Computed values

* Zn(NO3)2 (space group R-3): hybrid DFT (HSE06) calculated band-gap energy 5.3 eV